DFT results

Q: What does DFT (PBEsol) give for Y3Co7Pd2 (No. 166)?
A: The unit cell volume (hexagonal axes, Z = 3) is 529.6 Å³ and the volume per atom is 14.71 Å³.

Q: What does PET-OMat-S (machine-learned potential) give for Mn3Co2Ni (No. 65)?
A: The volume of the conventional unit cell (Z = 2) is 143.1 Å³.

Task: estimate the DFT (r2SCAN) result for NaSr2Se (No. 129).
Answer: cell volume (16 atoms) 629.9 Å³ and volume per atom 39.37 Å³

Task: estimate the DFT (r2SCAN) result for Sc4Cu3Ga16 (No. 123).
Answer: cell volume V (Z = 1) 383.2 Å³ and volume per atom 16.66 Å³

Q: What does r2SCAN+rVV10 give for ZrNb2O7 (No. 14)?
A: The cell volume V is 948.8 Å³ and the number of atoms in the cell is 80.

Q: What does r2SCAN+rVV10 give for hexagonal La2O2S (P-3m1)?
A: The cell volume (Z = 1) is 98.30 Å³.

Q: What does HISS give for BaCoIrCu (No. 8) (remark: doubtful)?
A: The conventional cell volume is 179.9 Å³ and the number of atoms in the cell is 8.

Task: estimate the r2SCAN+U result for K4MnF6 (No. 167).
Answer: conventional cell volume (hexagonal axes, 66 atoms) 1121 Å³ and volume per atom 16.98 Å³

Task: estimate the DFT (PBE) result for BaPbAsBr (No. 25).
Answer: volume of the unit cell (Z = 1) 192.0 Å³ and volume per atom 48.01 Å³

Q: What does HSE06+D3(BJ) give for HfNb2S6 (No. 162)?
A: The unit cell volume is 168.4 Å³, the number of formula units Z is 1 and the volume per atom is 18.71 Å³.

Task: estimate the hybrid DFT (HSE06) result for Ca4Co4BCSi2 (C2/m).
Answer: unit-cell volume 412.0 Å³ and number of atoms in the cell 24

Task: estimate the CHGNet 0.3.0 (machine-learned potential) result for alpha-CsPbI3 (Pm-3m).
Answer: unit cell volume 263.3 Å³ and number of atoms in the cell 5